Calculated properties

1. MgGeSiO5 (C2/c): HSE06 hybrid DFT unit cell volume (32 atoms) 339.8 Å³
2. FePS3 (C2/m): vdW-DF-C09 (remark: not the ground state) unit cell volume 367.9 Å³, number of atoms in the cell 20